At the DFT-PBE level, the (11-20) surface of AlB2P3 in P3m1 (3.4 Å film) shows a mean nearest-neighbour (NN) spacing of 1.940 Å, a distance between the top and bottom atomic planes of the slab of 2.648 Å and a min. internuclear distance of 1.855 Å.

According to DFT-PBE, half-Heusler TiPdSb has an enthalpy of formation of -0.48 eV per atom.